* Ga3CoCa2 [Fmmm]: DFT (PBE) cell volume 1003 Å³, number of formula units Z 8
* MgSrAsI [R-3m]: r²SCAN+D3(BJ) cell volume (hexagonal axes) 759.9 Å³, number of formula units Z 6
* In2CaTe4 [I-4]: r²SCAN+rVV10 cell volume (14 atoms) 507.6 Å³
* VBiLi2O6 [P4/m]: MACE-MPA-0 (machine-learned potential) cell volume (Z = 1) 117.1 Å³
* TlAuScLi [F-43m]: DFT (LDA) cell volume 279.1 Å³, number of formula units Z 4
* SnIr2Sc3 [P4/mmm]: r²SCAN+D3(BJ)-ATM cell volume (6 atoms) 111.5 Å³
* UPtAs [P63/mmc]: BEEF-vdW cell volume (Z = 4) 253.8 Å³
* K8Al2O7 [Pa-3]: DFT (r2SCAN) cell volume 1198 Å³, number of atoms in the cell 68, volume per atom 17.62 Å³
* AlGaNi2Li2O6 [C2]: r²SCAN+U cell volume (24 atoms) 207.6 Å³
* Pd2Bi [I4/mmm]: DFT (r2SCAN) cell volume (6 atoms) 111.7 Å³, volume per atom 18.62 Å³
* Ga2AgLa8 [C2/m]: DFT (r2SCAN) cell volume 691.0 Å³, number of formula units Z 2
* Mn2CaO4 [Fdd2]: r²SCAN+U cell volume (Z = 8) 667.5 Å³
* Heusler SnTiRu2 [Fm-3m]: PBE+D3 cell volume (Z = 4) 241.8 Å³, volume per atom 15.11 Å³
* Pd3Ca2Ge2 [C2/m]: DFT (r2SCAN) cell volume 274.3 Å³, number of atoms in the cell 14
* Sc2Sn2Se5 [Cm]: DFT (r2SCAN) cell volume 472.4 Å³, number of atoms in the cell 18
* WVN2 [R3m]: DFT (r2SCAN) cell volume (hexagonal axes) 117.0 Å³, number of atoms in the cell 12
* VTiGe2 [Immm]: DFT (r2SCAN) cell volume (8 atoms) 120.6 Å³, volume per atom 15.07 Å³
* Sn2SiO4 [Fd-3m]: DFT (PBEsol) cell volume 768.9 Å³, number of formula units Z 8, volume per atom 13.73 Å³
* ScN [P-6m2]: DFT (r2SCAN) cell volume 23.50 Å³, number of atoms in the cell 2
* Sc6NiSe2 [P-62m]: DFT (r2SCAN) cell volume 176.3 Å³, number of atoms in the cell 9, volume per atom 19.59 Å³
* Zn2BeSeTeS [Cm]: DFT (r2SCAN) cell volume 517.8 Å³, number of formula units Z 4, volume per atom 21.57 Å³
* SnCl4 [P2/c]: PBE+D3(BJ) cell volume 272.1 Å³, number of formula units Z 2
* Cu3Sb [P6_3/mmc]: DFT (r2SCAN) cell volume (Z = 2) 116.9 Å³
* Zr5CN4 [P-6m2]: MACE-MPA-0 (machine-learned potential) cell volume 126.4 Å³, number of atoms in the cell 10, volume per atom 12.64 Å³